BaMg(CO3)2 (R-3c), La on Ba's site by r2SCAN with HSE06 band edges (remark: further charges may be stable) → trap level E_t − E_v (−1/−3) 5.70 eV
Y3Ge2S (Immm) by DFT-r2SCAN → electronic density of states at the Fermi level N(E_F) 0.41 per eV per atom